First-principles data

Ni2CuGa [No. 123] by r²SCAN -> plasma frequency ωp 4.14 eV, rms Fermi velocity ⟨v_F²⟩^(1/2) 5.30 ×10⁵ m/s, resistivity–mean free path product (ρλ) 16.6 ×10⁻¹⁶ Ω m², smallest principal plasma frequency 3.54 eV, maximum plasma frequency 5.13 eV, ρλ product along the best axis 11.6 ×10⁻¹⁶ Ω m²
Sc5Co2Pt [I4/mcm] by r²SCAN -> plasma frequency ωp 1.90 eV, rms Fermi velocity ⟨v_F²⟩^(1/2) 1.87 ×10⁵ m/s, resistivity–mean free path product (ρλ) 28.2 ×10⁻¹⁶ Ω m², smallest principal plasma frequency 1.60 eV, maximum plasma frequency 2.03 eV, ρλ product along the best axis 25.2 ×10⁻¹⁶ Ω m²